At the r2SCAN+rVV10 level, ordered Hg₀.₅Cd₀.₅Te in Cm (remark: without LO-TO splitting) shows a highest zone-center phonon frequency of 148 cm-1.